Computed values

When orthorhombic IrRhSr2N2 (space group Pmmm) is calculated with r2SCAN meta-GGA, the elastic constant (C11) is 404 GPa, the elastic constant (C12) is 50.3 GPa, the elastic constant (C13) is 48.3 GPa, the elastic constant (C22) is 312 GPa, the elastic constant (C23) is 50.6 GPa and the elastic constant (C33) is 124 GPa.
When La3CuGeSe7 (space group P63) is calculated with r2SCAN+rVV10, the elastic constant (C11) is 101 GPa, the elastic constant (C12) is 34.0 GPa, the elastic constant (C13) is 41.2 GPa, the elastic constant (C33) is 88.3 GPa and the elastic constant (C44) is 30.9 GPa.